{"formula": "HfNb6MoN8", "sg": "Pmm2", "case": "vanadium atom occupying a niobium lattice site (site 3 of 6), 1 in every 12 substituted", "xc": "SevenNet-0 (machine-learned potential)", "substitution energy [eV]": 0.72}